DFT results

- fluorite-type CoSi2 (space group Fm-3m, No. 225), ε_[110] = +1%, uniaxial: PET-MAD-S 1.6 (machine-learned potential) lowest optical-branch frequency at the BZ center (negative for an imaginary mode) 295.2 1/cm
- AgPO3 (space group Fd-3m): PET-MAD-S 1.6+D3(BJ) (machine-learned potential) lowest optical-branch frequency at the BZ center (negative for an imaginary mode) -76.65 1/cm
- Nowotny–Juza MgLiAs, +1.5% uniaxial deformation along [001], cell otherwise fixed: DFT (PBE) lowest optical-branch frequency at the BZ center (negative for an imaginary mode) 234.0 1/cm, ε∞ (isotropic average) 8.011, polarization-averaged long-wavelength refractive index 2.830
- wurtzite InAs: GFN1-xTB (tight binding) lowest optical-branch frequency at the BZ center (negative for an imaginary mode) 14.89 1/cm
- Co6WNb (space group P-6m2, No. 187): DFT (PBEsol) lowest optical-branch frequency at the BZ center (negative for an imaginary mode) 123.6 1/cm, 300 K lattice-scattering resistivity in the basal plane 17.21 μΩ cm, ρc (phonon-limited, 300 K) 10.99 μΩ cm, λep 0.213, electronic mean free path at T = 300 K 8.420 nm
- BPSe4 (space group I-4): DFT (PBEsol) lowest optical-branch frequency at the BZ center (negative for an imaginary mode) 71.13 1/cm, ε∞ (isotropic average) 8.502, polarization-averaged long-wavelength refractive index 2.916
- Mo2HfN3 (space group P-3m1, No. 164): MACE-MPA-0 (machine-learned potential) lowest optical-branch frequency at the BZ center (negative for an imaginary mode) -53.30 1/cm
- VTaO4 (space group P-42_1m, No. 113): PET-OMat-S (machine-learned potential) lowest optical-branch frequency at the BZ center (negative for an imaginary mode) 124.0 1/cm
- zinc blende Si0.5Ge0.5 (space group F-43m, No. 216), -1.6% biaxial strain parallel to (001): DFT (PBE) lowest optical-branch frequency at the BZ center (negative for an imaginary mode) 406.4 1/cm
- NaHF2 (space group R-3m, No. 166), at 6 GPa: DFT (PBEsol) lowest optical-branch frequency at the BZ center (negative for an imaginary mode) 184.7 1/cm
- BeHgS2 (space group P3m1, No. 156): PET-OMat-S (machine-learned potential) lowest optical-branch frequency at the BZ center (negative for an imaginary mode) 63.96 1/cm
- Mo3Ti (space group Cmmm, No. 65): PET-MAD-S 1.6 (machine-learned potential) lowest optical-branch frequency at the BZ center (negative for an imaginary mode) 109.4 1/cm